Calculated properties

compound  space group  system  functional  result
O1 Ti3 Zn1  Cmcm  neutral Ti monovacancy (site 2 of 2), supercell of 30 atoms  vdW-DF3-opt2  electronic DOS in a window of about ±0.4 eV centered on the Fermi energy 0.783 states/eV per atom
Cu7Ge3  C2/m  -  DFT (r2SCAN)  G 35.4 GPa; Young modulus 97.5 GPa; Poisson's coefficient ν 0.38; density 8.62 g/cm3; bulk modulus B 134 GPa; A^U 0.30